Computed values

Within r2SCAN+U, nickel orthophosphate (Ni3(PO4)2) in P2_1/c, No. 14 is found to have a cell volume per atom of 11 Å³ per atom.
Sc3HfRh4 in R-3m, No. 166 was studied in DFT-r2SCAN, where its cell volume per atom equals 17 Å³ per atom.
Within DFT-r2SCAN, Mg4Zn2In5 in P2/m is found to have a cell volume per atom of 22 Å³ per atom.
NbRhIrZn in F-43m, No. 216 was studied in DFT-r2SCAN, where its cell volume per atom equals 15 Å³ per atom.